r²SCAN+rVV10 predicts that CuAu-ordered In₀.₅Al₀.₅As (#115) has an isochoric heat capacity CV at T = 50 K of 14.0 J/(mol K), an isochoric heat capacity CV at T = 100 K of 28.4 J/(mol K), an isochoric heat capacity CV at T = 200 K of 41.6 J/(mol K), an isochoric heat capacity CV at T = 298 K of 45.8 J/(mol K), an isochoric heat capacity CV at T = 600 K of 48.8 J/(mol K) and an isochoric heat capacity CV at T = 1000 K of 49.4 J/(mol K). r²SCAN+rVV10 predicts that monoclinic ordered Sn₃PSe₁.₅S₀.₅ (#12) has a hull distance of 76 meV atom⁻¹, a cohesive energy of 3.53 eV atom⁻¹, an electronic density of states at the Fermi level N(EF) of 0.36 per eV per atom, a bare linear specific-heat coefficient γb of 5.16 mJ/(mol K²), a density of 5.96 g cm⁻³ and a formation energy per atom including spin-orbit coupling of -0.262 eV atom⁻¹. PBEsol+DMFT predicts that tetragonal ordered Al₃Mo₀.₅W₀.₅Co₂ (#139) has a Sommerfeld constant of 14.376 mJ/(mol K²). PBEsol+DMFT gives a (1 0 0) slab of tetragonal La₂Rh₂Au (#127) (3.7 Å film) a Sommerfeld constant of 7.325 mJ/(mol K²).